First-principles data

Compound, Space group, Theory, Magnetic moment [μB per formula unit]
monoclinic Ba3MgTiSiO8, Cm, r2SCANh, 0.00
orthorhombic Ni4AuGa3, Cmmm, r²SCAN, 0.00
rhombohedral RbYO2, R-3m, r2SCAN+rVV10, 0.00
rhombohedral Zr3AlB5, R32, r²SCAN, 0.00